{"compound": "wurtz-stannite Ag2ZnSiS4", "system": "point defect V(Si)", "method": "r2SCAN with HSE06 band edges", "transition level above valence band (+2/+1) [eV]": 0.47, "transition level below conduction band (+2/+1) [eV]": 2.07, "transition level above valence band (-1/-2) [eV]": 1.45, "transition level below conduction band (-1/-2) [eV]": 1.09, "transition level above valence band (-2/-4) [eV]": 2.39, "transition level below conduction band (-2/-4) [eV]": 0.15}
{"compound": "tetragonal LaOF", "space_group": "P4/nmm", "system": "O vacancy", "method": "HSE06", "transition level above valence band (+2/+1) [eV]": 3.69, "transition level below conduction band (+2/+1) [eV]": 2.68, "transition level above valence band (+1/0) [eV]": 4.71, "transition level below conduction band (+1/0) [eV]": 1.65, "transition level above valence band (0/-1) [eV]": 5.65, "transition level below conduction band (0/-1) [eV]": 0.72}